Calculated properties

Ru(0001)/1L HfS$_2$ junction; r²SCAN+rVV10; unrelaxed work of separation: 1.64 J/m²; spacing: 2.11 Å; work function of the contact: 5.07 eV; change of vacuum level on adding the sheet: 0.0185 eV
Pt(110)/1L SnO junction; r²SCAN+rVV10 (remark: the sheet didn't stay whole); unrelaxed work of separation: 3.010 J/m²; spacing: 1.94 Å; work function of the contact: 5.494 eV; change of vacuum level on adding the sheet: -0.827 eV
RuAl(110)/1L WSSe (Se side down) junction; r²SCAN+rVV10; unrelaxed work of separation: 1.07 J/m²; spacing: 2.58 Å; work function of the contact: 4.84 eV; change of vacuum level on adding the sheet: 0.116 eV
Pb(111)/1L α-In$_2$Se$_3$ (tetrahedral In down) junction; r²SCAN+rVV10; unrelaxed work of separation: 0.334 J/m²; spacing: 3.381 Å; work function of the contact: 3.815 eV; change of vacuum level on adding the sheet: 1.613 eV
Cu$_3$Au(111)/1L HfS$_2$ junction; r²SCAN+rVV10; unrelaxed work of separation: 0.890 J/m²; spacing: 2.307 Å; work function of the contact: 4.797 eV; change of vacuum level on adding the sheet: 0.242 eV
CoSi$_2$(110)/1L GaSe junction; r²SCAN+rVV10; unrelaxed work of separation: 0.388 J/m²; spacing: 2.954 Å; work function of the contact: 5.024 eV; change of vacuum level on adding the sheet: -0.688 eV
Cd(0001)/1L ZrSe$_2$ junction; r²SCAN+rVV10; unrelaxed work of separation: 0.588 J/m²; spacing: 3.06 Å; work function of the contact: 3.87 eV; change of vacuum level on adding the sheet: 1.17 eV
W(111)/1L HfSe$_2$ junction; r²SCAN+rVV10; unrelaxed work of separation: 1.653 J/m²; spacing: 1.961 Å; work function of the contact: 4.203 eV